DFT results

According to r2SCAN-L, tetragonal iron rhodium selenide FeRhSe$_{2}$ (space group P$\bar{4}$m2, No. 115) has a DOS near E$_{F}$ (about ±0.2 eV) of 0.440 states/eV per atom and an average band velocity magnitude at E$_{F}$ of 3.949 10⁵ m/s. At the PBEsol level, rhombohedral magnesium scandium carbide MgSc$_{2}$C (space group R$\bar{3}$m, No. 166) shows a lowest optical phonon frequency at Γ (imaginary shown as negative) of 91.42 cm-1, an e-ph resistivity at 300 K (I ∥ ab) of 19.51 uOhm cm, a phonon-induced electrical resistivity in the c direction at 300 K of 244.4 uOhm cm, a λ$_{ep}$ of 0.250 and an electronic MFP λ$_{e}$ (T = 300 K) of 6.552 nm. At the r2SCAN with HSE06 band edges level, AlP(110) with a TiAl overlayer (remark: this method failed a lab check: a barrier's change between two contacts on one III–V crystal; this method failed a lab check: a barrier's change between two nitrides or other such compounds on Si or Ge) shows a Φ$_{Bn}$ of 0.45 eV and a Φ$_{Bp}$ of 1.81 eV. According to r2SCAN, BeAg2SnTe4 (space group Ama2) has a mass density of 5.784 g/cm^3, a mean NN distance of 2.612 Å, an a-axis length of 8.893 Å, a b of 8.960 Å and a unit cell dimension c of 12.31 Å.